DFT results

At the r2SCAN meta-GGA level, IrRhFeW (#119) shows an energy above hull of 47 meV/atom, a cohesive energy of 6.52 eV/atom, a states at Fermi level of 0.52 per eV per atom, an unenhanced Sommerfeld coefficient of 4.92 mJ/(mol K²), a density of 15.95 g/cm³ and a formation energy with spin-orbit coupling of -0.219 eV/atom.

At the r2SCAN meta-GGA level, Zn<sub>9</sub>Ir<sub>4</sub>Ti<sub>11</sub> (#65) shows an energy above hull of 45 meV/atom, a cohesive energy of 4.37 eV/atom, a states at Fermi level of 0.44 per eV per atom, an unenhanced Sommerfeld coefficient of 25.0 mJ/(mol K²), a density of 8.35 g/cm³ and a formation energy with spin-orbit coupling of -0.482 eV/atom.